r2SCAN run on LaMgAgAl (F-43m, #216) finished: elastic shear modulus = 24.5 GPa, elastic modulus = 64.4 GPa, ν = 0.31, volumetric mass density = 5.30 g/cm^3, K = 58.0 GPa, universal anisotropy index A^U = 0.33
r2SCAN run on MgTi5Mn4 (P4/mmm) finished: volumetric mass density = 5.43 g/cm^3